{"formula": "Mo6Os7Ir2N3", "sg": "No. 25", "xc": "r2SCAN", "shear modulus [GPa]": 220, "Young's modulus [GPa]": 551}
{"formula": "MgHgO2", "sg": "No. 166", "xc": "r2SCAN", "shear modulus [GPa]": 29.5, "Young's modulus [GPa]": 81.0, "Poisson's ratio σ": 0.37, "mass density [g/cm³]": 8.00, "bulk modulus (K) [GPa]": 96.6, "universal elastic anisotropy index": 25}
{"formula": "PbCrO(BO3)", "sg": "No. 62", "xc": "r2SCAN+U", "shear modulus [GPa]": 49.2, "Young's modulus [GPa]": 124, "Poisson's ratio σ": 0.26, "mass density [g/cm³]": 6.49, "bulk modulus (K) [GPa]": 76.5, "universal elastic anisotropy index": 4.3}
{"formula": "Ba3In2O4S2", "sg": "No. 139", "xc": "r2SCAN", "shear modulus [GPa]": 35.8, "Young's modulus [GPa]": 92.6, "Poisson's ratio σ": 0.29, "mass density [g/cm³]": 5.77, "bulk modulus (K) [GPa]": 70.7, "universal elastic anisotropy index": 2.0}